{"compound": "orthorhombic V₃Rh₅", "space_group": "Amm2, orthorhombic", "method": "HSE12", "remark": "doubtful: the average over energy may be far from the value at the Fermi level itself, and can even change the other way", "density of states within about 0.2 eV of the Fermi level [states/eV per atom]": 0.521}
{"compound": "tetragonal Ta₂NiPd₉", "space_group": "P4/mmm, tetragonal", "method": "r²SCAN", "states at the Fermi level per eV per atom of its element (Ta 5d)": 0.23, "states at the Fermi level per eV per atom of its element (Ni 3d)": 2.03, "states at the Fermi level per eV per atom of its element (Pd 4d)": 0.081}
{"compound": "cubic NbW₃", "space_group": "Pm3̄n, cubic", "method": "r2SCAN, from the Fermi surface", "mean plasma frequency [eV]": 4.17}
{"compound": "tetragonal YCuOSe", "space_group": "P4/nmm, tetragonal", "method": "HSE06", "electronic permittivity": 6.47, "refractive index": 2.54, "birefringence": 0.183, "reflectance below the gap": 0.190, "electronic polarisability [Å³ per formula unit]": 10.1}
{"compound": "rhombohedral Zn(NO₃)₂ (zinc(II) nitrate)", "space_group": "R3̄, rhombohedral", "method": "r²SCAN", "distance to the next valence band [eV]": 0.00}
{"compound": "NaUI4Br2", "space_group": "C2", "method": "r2SCAN+U", "formation energy [eV/atom]": -1.18}
{"compound": "monoclinic HfTeS₄", "space_group": "C2/m, monoclinic", "method": "r2SCAN+D3(BJ)", "hole mass (harmonic mean over directions) [m_e]": 0.272}
{"compound": "rhombohedral Ca₂LaTaO₆", "space_group": "R3̄, rhombohedral", "method": "PBEsol", "theoretical band gap [eV]": 3.82}
{"compound": "tetragonal TiCoSi", "space_group": "P4/nmm, tetragonal", "system": "at 10 GPa", "method": "r2SCAN+rVV10", "density of states within about 0.2 eV of the Fermi level [states/eV per atom]": 0.709}
{"compound": "hexagonal Hf₃V₂Ge₃", "space_group": "P6₃/mcm, hexagonal", "method": "r²SCAN", "largest atomic moment [μB]": 1.36, "magnetisation [T]": 0.00, "size of the spin polarisation at Fermi level [%]": 0.00, "lead of parallel spins over the best other order [meV per magnetic atom]": -87}
{"compound": "defect chalcopyrite zinc gallium sulfide", "method": "r²SCAN", "electronic permittivity": 5.51, "ionic permittivity": 3.08, "refractive index": 2.35, "birefringence": 0.022, "reflectance below the gap": 0.162, "electronic polarisability [Å³ per formula unit]": 21.0}
{"compound": "wurtzite zinc(II) sulfide", "system": "Zn-on-S antisite (Zn_S)", "method": "r2SCAN with HSE06 band edges", "zero phonon line (hole capture at charge +1) [eV]": 1.79, "relaxation energy (hole capture at charge +1) [eV]": 0.55, "mean phonon energy (hole capture at charge +1) [meV]": 22, "lower bound on the Huang Rhys factor (hole capture at charge +1)": 25.0, "classical barrier to nonradiative capture (hole capture at charge +1) [eV]": 0.70, "emission peak if radiative (hole capture at charge +1) [eV]": 1.24}